Calculated properties

When K2MgMo2O8·2H2O (P-1) is calculated with DFT (r2SCAN), the isochoric heat capacity (50 K) is 68 J/(mol K), the isochoric heat capacity (100 K) is 158 J/(mol K), the isochoric heat capacity (200 K) is 258 J/(mol K), the isochoric heat capacity (298 K) is 314 J/(mol K), the isochoric heat capacity (600 K) is 391 J/(mol K) and the isochoric heat capacity (1000 K) is 426 J/(mol K).
We ran PBEsol+DMFT on the (110) surface of Pt5Ni4 (I4/mmm) (11.3 Å film) and found that its electronic heat capacity coefficient γ is 75.006 mJ/(mol K²).
We ran DFT (r2SCAN) on V2RhPtH (P4/mmm) and found that its energy above hull is 12 meV/atom, its cohesive energy is 5.03 eV/atom, its states at Fermi level is 0.49 per eV per atom, its unenhanced Sommerfeld coefficient is 5.75 mJ/(mol K²), its density is 11.64 g/cm³ and its formation energy with spin-orbit coupling is -0.472 eV/atom.
We ran r²SCAN, harmonic on PdAuIn2 (P-3m1) and found that its ratio of the lowest phonon gap's upper edge to its lower (1 if there is no gap) by r2SCAN is 1.06, its zero-point energy by r2SCAN is 19.9 meV per atom and its vibrational entropy at 298 K by r2SCAN is 176.4 J/(mol K).
We ran DFT (r2SCAN) on Hf5Si4 (P41212) and found that its isochoric heat capacity (50 K) is 54.0 J/(mol K), its isochoric heat capacity (100 K) is 118.8 J/(mol K), its isochoric heat capacity (200 K) is 180.0 J/(mol K), its isochoric heat capacity (298 K) is 201.6 J/(mol K), its isochoric heat capacity (600 K) is 218.7 J/(mol K) and its isochoric heat capacity (1000 K) is 222.3 J/(mol K).
We ran DFT (r2SCAN) on LaYScZn (P4mm) and found that its energy above hull is 53 meV/atom, its cohesive energy is 3.55 eV/atom, its states at Fermi level is 0.68 per eV per atom, its unenhanced Sommerfeld coefficient is 6.44 mJ/(mol K²) and its density is 5.27 g/cm³.
When BaCuP2O7 (P-1) is calculated with DFT (r2SCAN), the vibrational entropy (50 K) is 19 J/(mol K), the vibrational entropy (100 K) is 59 J/(mol K), the vibrational entropy (200 K) is 139 J/(mol K), the vibrational entropy (298 K) is 205 J/(mol K), the vibrational entropy (600 K) is 354 J/(mol K) and the vibrational entropy (1000 K) is 482 J/(mol K).
When LaCuCoP2 (I-4m2) is calculated with PBEsol+DMFT, the electronic heat capacity coefficient γ is 7.835 mJ/(mol K²).
We ran PBEsol+DMFT on Hf2Mn3Co (R-3m) and found that its electronic heat capacity coefficient γ is 41.478 mJ/(mol K²).
When SrPdGaSi2 (I-4m2) is calculated with DFT (r2SCAN), the energy above hull is 7 meV/atom, the cohesive energy is 4.19 eV/atom, the states at Fermi level is 0.23 per eV per atom, the unenhanced Sommerfeld coefficient is 2.75 mJ/(mol K²) and the density is 5.68 g/cm³.
We ran DFT (r2SCAN) on Al2(SeO4)3 (R-3) and found that its vibrational entropy (50 K) is 17 J/(mol K), its vibrational entropy (100 K) is 68 J/(mol K), its vibrational entropy (200 K) is 184 J/(mol K), its vibrational entropy (298 K) is 286 J/(mol K), its vibrational entropy (600 K) is 522 J/(mol K) and its vibrational entropy (1000 K) is 721 J/(mol K).
We ran PBEsol+DMFT on FeCo3Pd2 (P2/m) (in the unit cell of FeCo3Ni2) and found that its electronic heat capacity coefficient γ is 64.74 mJ/(mol K²).